At the HSE06 level, trigonal Sr₃Fe₂NbO₉ (P3̄m1) shows a theoretical gap of one spin of 2.63 eV.
At the HSE06 level, triclinic La₄NiFe₃O₁₂ (P1̄) shows a theoretical gap of one spin of 3.07 eV.
At the HSE06 level, orthorhombic La₂PN₄ (Pnma) shows a theoretical gap of one spin of 3.65 eV.
At the HSE06 level, FeVSe2 (P-4m2) shows a theoretical gap of one spin of 2.26 eV.
According to HSE06, triclinic Ca₃Mn₂Ir₂O₁₂ (P1) has a theoretical gap of one spin of 3.04 eV.
At the HSE06 level, triclinic Cu₄MgGa₂Al₂O₄(AsO₄)₄ (P1) shows a theoretical gap of one spin of 2.71 eV.
At the HSE06 level, triclinic La₄Ni₃FeO₁₂ (P1̄) shows a theoretical gap of one spin of 3.79 eV.
At the HSE06 level, rhombohedral Cs₃Be₂Cl₈ (R3̄m) shows a theoretical gap of one spin of 7.33 eV.
According to HSE06, Cs4NaU3O12 (Im-3m) has a theoretical gap of one spin of 4.08 eV.
At the HSE06 level, orthorhombic Rb₂MnSe₃ (Cmcm) shows a theoretical gap of one spin of 2.45 eV.